Simulation summary

cubic antiperovskite Ca3GeO
functional: DFT-r2SCAN
unit cell volume: 104.1 Å³
number of formula units Z: 1
volume per atom: 20.82 Å³

zinc blende beryllium telluride
functional: GFN1-xTB (tight binding)
conventional cell volume (8 atoms): 171.3 Å³

Sn2SiSSe5 [P3m1]
functional: r²SCAN+rVV10
unit cell volume: 217.5 Å³
number of atoms in the cell: 9
volume per atom: 24.17 Å³

Cr5C2Se [P1]
functional: DFT-r2SCAN
cell volume V (64 atoms): 798.1 Å³

InFeF5 [Cmcm]
functional: PBE+U
volume of the unit cell: 439.0 Å³
number of atoms in the cell: 28

VMnCa2O5 [Ima2]
functional: PBE+U
volume of the conventional unit cell (Z = 4): 472.3 Å³

ordered MgS0.5Te0.5 [P3m1]
functional: PET-OMat-S (machine-learned potential)
unit cell volume (4 atoms): 113.3 Å³

Ta2Nb2N5 [Cm]
functional: DFT-r2SCAN
volume of the unit cell (Z = 2): 202.6 Å³

SnZn3Ti2 [Pm]
functional: DFT-r2SCAN
volume of the unit cell (12 atoms): 195.4 Å³

SnBaSO2 [P4/mmm]
functional: SevenNet-l3i5 (machine-learned potential)
conventional cell volume: 92.27 Å³
number of formula units Z: 1
volume per atom: 18.45 Å³

Nb2Ta2TiN5 [R-3m]
functional: PET-OMat-S (machine-learned potential)
unit cell volume (hexagonal axes, 30 atoms): 320.8 Å³

TeSe2 [C2]
functional: PET-MAD-S 1.6+D3(BJ) (machine-learned potential)
remark: doubtful: it relaxed to a cell whose proportions differ from the given one's by over 8%
volume of the unit cell: 173.0 Å³
number of atoms in the cell: 6
volume per atom: 28.83 Å³

AuAgNa2Te2 [P-6m2]
functional: DFT-HSE06
cell volume (6 atoms): 161.8 Å³

GdTlI4 [P-1]
functional: r²SCAN+rVV10
unit cell volume (Z = 2): 472.7 Å³

Cu3Sr [R-3m]
functional: r²SCAN+SOC
cell volume (hexagonal axes, 12 atoms): 237.1 Å³
volume per atom: 19.76 Å³

HMnO2 [I4/m]
functional: MACE-MPA-0 (machine-learned potential)
unit-cell volume (Z = 8): 374.0 Å³
volume per atom: 11.69 Å³